Calculated properties

Calculations on Cs₂HgClBr₃ (Immm) (-0.5% isotropic strain within the (100) plane) with r2SCAN+rVV10+SOC yield an energy relative to the unstrained cell of 0.230 meV/atom and a mean in-plane stress, positive in tension of -0.198 GPa. With r2SCAN with HSE06 band edges, we obtain for fluorine substituting for sulfur in Ag₂CdZn₃Ga₂S₈ (P1) (1a position (0.85, 0.82, 0.74), optimal growth conditions for forming this defect) a formation energy with Fermi level at valence band top (charge +1) of -0.07 eV, a formation energy with Fermi level at valence band top (charge 0) of 2.30 eV and a formation energy with Fermi level at valence band top (charge -1) of 4.03 eV. With r2SCAN with HSE06 band edges, we obtain for Si on Sb's site in wurtzite-derived Mg2SbN3 (Cmc21) an emission width at 300 K (electron capture at charge 0) of 0.49 eV. Calculations on Co2VTe3 (P21/m) with r2SCAN+rVV10 yield a states at Fermi level with spin-orbit coupling of 0.29 per eV per atom. With DFT-HSE06, we obtain for Rb₂AuBrF₈ (Immm) a calculated least direct gap of 4.19 eV, a calculated band gap with spin-orbit coupling of 4.24 eV and a calculated least direct gap with spin-orbit coupling of 4.27 eV. With r2SCAN+U, we obtain for EuCuP₂O₇ (P1̄) a site moments (Eu) of 6.41 μB and a site moments (Cu) of -0.45 μB. With DFT-r2SCAN, we obtain for NaYP2O7 (P21) a strongest Raman line of 765 cm-1, a strongest Raman line percent of area of 14, a strongest Raman line efficiency of 22 ×10⁻⁹ per cm per sr, a total Raman efficiency of 150 ×10⁻⁹ per cm per sr and a mean electronic permittivity of 2.51. With DFT-r2SCAN, we obtain for MgNi₂Ge (Cmcm) a states at the Fermi level per eV per atom of its element (Ni 3d) of 0.34, a states at the Fermi level per eV per atom of its element (Ge 4s) of 0.042 and a states at the Fermi level per eV per atom of its element (Ge 4p) of 0.30.